Computed values

Calculations on monoclinic InCdTi₁₀ (space group C2/m) with r2SCAN+rVV10 yield a unit cell volume (24 atoms) of 421.9 Å³.
With PBEsol, we obtain for cubic AgLi₃ (space group Pm3̄m) a volume of the conventional unit cell of 65.71 Å³, a number of formula units Z of 1 and a volume per atom of 16.43 Å³.
With PBE+U, we obtain for Gd2MnIn2Ga6 (space group P4/mmm) a conventional cell volume of 226.2 Å³ and a number of atoms in the cell of 11.
Calculations on trigonal CrCoAg₂O₄ (space group P3̄m1) with r2SCAN+U yield a unit cell volume of 91.20 Å³, a number of formula units Z of 1 and a volume per atom of 11.40 Å³.
Calculations on hexagonal Re₃Nb₃Si₂B (space group P6̄) with r2SCAN yield a unit cell volume (9 atoms) of 127.4 Å³.
With HSE06, we obtain for zinc blende ZnTe a cell volume of 232.3 Å³, a number of formula units Z of 4 and a volume per atom of 29.04 Å³.
Calculations on rhombohedral Ge₇S₂SeTe₄ (space group R3m) with SevenNet-l3i5 (machine-learned potential) yield a cell volume (hexagonal axes, Z = 3) of 1077 Å³ and a volume per atom of 25.65 Å³.
Calculations on tetragonal AgPd₃Sc₂ (space group P4mm) with PBEsol yield a unit cell volume of 100.7 Å³ and a number of formula units Z of 1.
With MS0, we obtain for hexagonal CuCaP (space group P6₃/mmc) a volume of the unit cell of 111.4 Å³ and a number of atoms in the cell of 6.
With r2SCAN, we obtain for orthorhombic Be₂IrSi (space group Pmmn) a volume of the conventional unit cell (8 atoms) of 89.04 Å³ and a volume per atom of 11.13 Å³.
Calculations on orthorhombic AlRu₂P (space group Cmcm) with r2SCAN yield a unit cell volume of 215.2 Å³, a number of atoms in the cell of 16 and a volume per atom of 13.45 Å³.
Calculations on cubic ZrNiF₆ (space group Fm3̄m) with PBE yield a cell volume V of 526.7 Å³, a number of formula units Z of 4 and a volume per atom of 16.46 Å³.
With r2SCAN, we obtain for orthorhombic HoGeSi (space group Cmcm) a unit cell volume (12 atoms) of 244.7 Å³ and a volume per atom of 20.39 Å³.
Calculations on tetragonal NiRh₂LaB (space group P4/mmm) with HISS yield a unit cell volume of 72.92 Å³ and a number of formula units Z of 1.
With PET-OMat-S (machine-learned potential), we obtain for pyrite-type CdSe2 (space group Pa-3) a cell volume of 309.5 Å³, a number of formula units Z of 4 and a volume per atom of 25.79 Å³.
Calculations on monoclinic TiZr₂S₄Se₂ (space group Cm) with rVV10 yield a unit cell volume of 413.2 Å³ and a number of formula units Z of 2.
With r2SCAN+rVV10, we obtain for hexagonal AgMoLi₂B₄ (space group P6̄m2) a cell volume V (Z = 1) of 84.56 Å³.
With rev-vdW-DF2, we obtain for trigonal NiCoAsI (space group P3m1) a unit cell volume of 81.41 Å³ and a number of atoms in the cell of 4.
With r2SCAN+rVV10, we obtain for rhombohedral Ga₂Te₃ (space group R3̄c) a unit cell volume (hexagonal axes, 30 atoms) of 824.7 Å³.
With r2SCAN+rVV10, we obtain for cubic CaLi₂C (space group Fm3̄m) a unit cell volume of 189.8 Å³ and a number of atoms in the cell of 16.
With rev-vdW-DF2, we obtain for HgSn2ZnO4 (space group P4mm) a cell volume (8 atoms) of 136.8 Å³ and a volume per atom of 17.10 Å³.
With r2SCAN+rVV10, we obtain for Li2NiCu9 (space group P-3m1) a unit-cell volume of 134.7 Å³, a number of atoms in the cell of 12 and a volume per atom of 11.22 Å³.
Calculations on Mg2Zn2SnSiO8 (space group Imm2) with r2SCAN yield a unit-cell volume (28 atoms) of 294.3 Å³.
With r2SCAN+rVV10, we obtain for rhombohedral RhIn₆Cl₃ (space group R3̄c) a conventional cell volume (hexagonal axes) of 1711 Å³ and a number of atoms in the cell of 60.
With PBEsol, we obtain for triclinic VTaZnO₆ (space group P1) a volume of the conventional unit cell (9 atoms) of 128.1 Å³.
With rev-vdW-DF2, we obtain for monoclinic SnCa₂Ge₃Te₆ (space group Pm) a unit cell volume of 368.5 Å³, a number of formula units Z of 1 and a volume per atom of 30.71 Å³.
With r2SCAN, we obtain for Ti3SbN (space group Cmcm) a unit-cell volume (Z = 4) of 296.8 Å³.
With PBEsol, we obtain for orthorhombic InBiSr₂S₅ (space group Cmc2₁) a unit cell volume of 876.8 Å³, a number of formula units Z of 4 and a volume per atom of 24.36 Å³.
Calculations on tetragonal Al₇Ga₈Ag₁₆LaSe₃₂ (space group P4̄) with r2SCAN yield a unit cell volume (64 atoms) of 1613 Å³ and a volume per atom of 25.21 Å³.
Calculations on rhombohedral Sc₂SeS (space group R3m) with TPSS yield a unit cell volume (hexagonal axes) of 228.3 Å³, a number of formula units Z of 3 and a volume per atom of 19.02 Å³.
With LDA, we obtain for In2Ga4As5P (space group Cm) a cell volume of 570.5 Å³, a number of atoms in the cell of 24 and a volume per atom of 23.77 Å³.
Calculations on tetragonal PtSrTe (space group I4₁md) with PBEsol yield a unit cell volume of 314.1 Å³ and a number of atoms in the cell of 12.